Computed values

Calculations on cubic BaZrO<sub>3</sub>(100) on tetragonal Sr<sub>3</sub>Ti<sub>2</sub>O<sub>7</sub>(001) with r2SCAN+rVV10 with HSE06 band edges yield a valence offset (film less substrate) of -0.0988 eV and a conduction offset (film less substrate) of 1.13 eV.

Calculations on Cm AlGa3N4(010) [wurtzite (11-20)] on Cmcm InPO4(011) with r2SCAN+rVV10 with HSE06 band edges yield a valence offset (film less substrate) of 1.60 eV and a conduction offset (film less substrate) of 0.804 eV.